Calculated properties

CsBaI3 in Pnma
functional: PET-MAD-S 1.6 (machine-learned potential)
remark: doubtful: a label or description may not fit the structure that was computed
conventional cell volume: 1006 Å³
number of formula units Z: 4
volume per atom: 50.31 Å³